DFT results

Compound	Symmetry	System	Theory	Result
CuAu-ordered Ga2AsP	P-4m2	electrons	HSE06+SOC	Seebeck coefficient at 300 K and a carrier concentration of 1e+18 cm⁻³ -378 μV/K; Seebeck coefficient at 300 K and a carrier concentration of 1e+19 cm⁻³ -198 μV/K; Seebeck coefficient at 300 K and a carrier concentration of 1e+20 cm⁻³ -110 μV/K; Seebeck coefficient at 300 K and a carrier concentration of 1e+21 cm⁻³ -47 μV/K
Cs3Cu2Cl5	Pnma	-	r²SCAN+rVV10	5p orbital population per Cs atom (occupied states) 6.0; centroid of the occupied Cs 5p PDOS (E_VBM = 0) -8.25 eV; 3d orbital population per Cu atom (occupied states) 9.8; centroid of the occupied Cu 3d PDOS (E_VBM = 0) -0.89 eV; 3p orbital population per Cl atom (occupied states) 5.7; centroid of the occupied Cl 3p PDOS (E_VBM = 0) -3.57 eV
AgK₂Cl₃F	#71	-	r²SCAN+rVV10	reflectance at a wavelength of 450 nm 4 %; reflectance at a wavelength of 550 nm 9 %; reflectance at a wavelength of 633 nm 20 %; reflectance at a wavelength of 650 nm 24 %
B₃N₂P	#119	-	PET-OMat-S (machine-learned potential)	bulk modulus 255 GPa